Simulation summary

Crystal, Symmetry, Theory, Result
alpha-stannous sulfide, No. 62, rev-vdW-DF2, volume of the conventional unit cell (Z = 4) 197.0 Å³
AuCuSn2, No. 164, DFT-PBE, unit cell volume (Z = 1) 85.82 Å³